We ran r2SCAN on GdZnAsO in P4/nmm and found that its magnetization M is 0.00 μB/atom.
We ran r²SCAN+D3(BJ) on VSn<sub>4</sub>Te<sub>10</sub> in P-3m1, No. 164 (remark: doubtful: it relaxed to a cell whose proportions differ from the given one's by over 8%) and found that its magnetization M is 0.10 μB/atom.
We ran r²SCAN+rVV10 on RbAmGeS<sub>4</sub> in P2<sub>1</sub>, No. 4 and found that its magnetization M is 0.86 μB/atom.
When Ca<sub>2</sub>BC<sub>3</sub>O<sub>5</sub>N<sub>3</sub> in R3, No. 146 is calculated with HSE06, the magnetization M is 0.00 μB/atom.
When UCu<sub>2</sub>P<sub>2</sub>O<sub>10</sub> in C2/m, No. 12 (+1% (010) biaxial strain) is calculated with HSE03, the magnetization M is 0.00 μB/atom.
When Th3V4O16 in P21 is calculated with r2SCAN, the magnetization M is 0.00 μB/atom.
When Ti3AuN in Pm-3m, No. 221 (+3% biaxial strain parallel to (001), zero out-of-plane strain) is calculated with HISS (remark: doubtful: the cells may be in different spin or electronic states, so their differences needn't come from the stated change), the magnetization M is 0.35 μB/atom.
When rutile MnF2 in P42/mnm is calculated with revTPSS (remark: in its own antiferromagnetic order), the magnetization M is 0.00 μB/atom.
We ran r2SCAN on ScMn<sub>2</sub>BC in Cmcm, No. 63 and found that its magnetization M is 0.00 μB/atom.
When SrCu3O4 in Cmmm (-1.5% uniaxial strain along [010]) is calculated with TM, the magnetization M is 0.12 μB/atom.
We ran r2SCAN on Mn<sub>2</sub>Fe<sub>3</sub>Pb in I4<sub>1</sub>/amd, No. 141 and found that its magnetization M is 2.62 μB/atom.
When BaMgF<sub>4</sub> in Cmc2<sub>1</sub>, No. 36 is calculated with r²SCAN+rVV10, the magnetization M is 0.00 μB/atom.
We ran HISS on Ba<sub>4</sub>CoCuO<sub>6</sub> in C2/m, No. 12 and found that its magnetization M is 0.17 μB/atom.
We ran r2SCAN on TaSi<sub>3</sub> in C222, No. 21 and found that its magnetization M is 0.00 μB/atom.
When ScNiCu in Imma is calculated with r2SCAN, the magnetization M is 0.00 μB/atom.
We ran r2SCAN on Gd<sub>16</sub>O<sub>23</sub> in P1, No. 1 (remark: the magnetic order is undecided) and found that its magnetization M is 0.36 μB/atom.